First-principles data

Crystal; Symmetry; System; Functional; Remark; Highest power factor over relaxation time (300 K) [×10¹⁰ W/(m K² s)]; Highest power factor over relaxation time (600 K) [×10¹⁰ W/(m K² s)]; Highest power factor over relaxation time (900 K) [×10¹⁰ W/(m K² s)]
orthorhombic Mg3SSe2; #71; p-type conduction; r²SCAN with spin–orbit coupling; -; 12; 33; 59
orthorhombic strontium molybdenum nitride Sr3Mo2N6; #44; conduction-band electrons; r²SCAN with spin–orbit coupling; -; 7.5; 17; 27
monoclinic B2Ba2CaO6; #12; conduction-band electrons; r²SCAN with spin–orbit coupling; -; 4.0; 11; 19
rhombohedral Sb2SeTe2; #160; p-type conduction; r²SCAN with spin–orbit coupling; The undoped crystal's own electrons and holes change the coefficient by 10 μV/K or more up to 10¹⁸ per cm³ at 300 K, up to 10¹⁹ at 600 K and up to 10²⁰ at 900 K, and the second set's often at heavier doping and lower temperature too. Those values hang on the gap, and on giving electrons and holes the same relaxation time. r2SCAN usually makes a gap too narrow. HSE06 gives these bands a gap of 0.28 eV; 18; 41; 65